Computed values

Mo₂ZrS₈ (space group P-3m1)
functional: r²SCAN+D3(BJ)
formation energy: -0.67 eV per atom

CrScPoO₆ (space group P-31c)
functional: r2SCAN meta-GGA
formation energy: -2.04 eV per atom

Fe₄Li₅Si₆O₂₀ (space group P1)
functional: r²SCAN+U
formation energy: -2.54 eV per atom

PdCa₅O₆ (space group C2/m)
functional: r2SCAN meta-GGA
formation energy: -2.72 eV per atom

Mo₃W₂Si₃ (space group Ibam)
functional: r2SCAN meta-GGA
formation energy: -0.30 eV per atom

half-Heusler hafnium nickel stannide
functional: r2SCAN meta-GGA
formation energy: -0.69 eV per atom

Au₅Nb₃ (space group P4/mmm)
functional: SevenNet-0 (machine-learned potential)
formation energy: -0.14 eV per atom

Ga₄CuY₅ (space group P4/mmm)
functional: SG4
remark: doubtful: it includes the strain energy of another functional's geometry
formation energy: -0.55 eV per atom